DFT results

| formula | method | remark | Cahill-Pohl minimum thermal conductivity at 300 K [W/(m K)] | Cahill-Pohl minimum thermal conductivity at high temperature [W/(m K)] | longitudinal speed of sound [km/s] | transverse speed of sound [km/s] |
|---|---|---|---|---|---|---|
| amorphous Ge8S83Se9 | r2SCAN+rVV10 | a learned potential made the glass; its conductivities tend to be high | 0.31 | 0.31 | 2.48 | 1.30 |
| amorphous Zr50Hf25Y25 oxide | r2SCAN+rVV10 | a learned potential made the glass | 0.99 | 1.1 | 5.48 | 2.81 |
| a-Zr-Y-O (cation ratio Zr:Y = 52:48) | r2SCAN+rVV10 | a learned potential made the glass | 1.0 | 1.2 | 5.94 | 3.10 |
| a-Sn-Ga-In-Zn-O (cation ratio Sn:Ga:In:Zn = 61:18:12:9) | r2SCAN+rVV10 | a learned potential made the glass | 0.98 | 1.1 | 5.28 | 2.74 |
| amorphous Hf93Ti7 oxide | r2SCAN+rVV10 | a learned potential made the glass | 0.89 | 0.99 | 4.68 | 2.38 |
| a-Bi-Nb-O (cation ratio Bi:Nb = 58:42) | r2SCAN+rVV10 | a learned potential made the glass | 0.60 | 0.62 | 3.34 | 1.85 |
| a-Ta-Nb-Bi-O (cation ratio Ta:Nb:Bi = 50:30:20) | r2SCAN+rVV10 | a learned potential made the glass | 0.65 | 0.68 | 3.55 | 1.97 |
| amorphous antimony-tellurium (22 at.% Sb and 78 at.% Te) | r2SCAN+rVV10 | a learned potential made the glass; its conductivities tend to be high | 0.23 | 0.23 | 2.23 | 1.16 |
| amorphous Al73Nb27 oxide | r2SCAN+rVV10 | a learned potential made the glass | 1.3 | 1.6 | 6.79 | 3.76 |
| amorphous Si59Al41 oxynitride with 59% N | r2SCAN+rVV10 | a learned potential made the glass | 1.5 | 2.1 | 8.71 | 4.97 |
| a-Zr-Hf-La-O (cation ratio Zr:Hf:La = 50:27:23) | r2SCAN+rVV10 | a learned potential made the glass | 0.91 | 1.0 | 5.03 | 2.61 |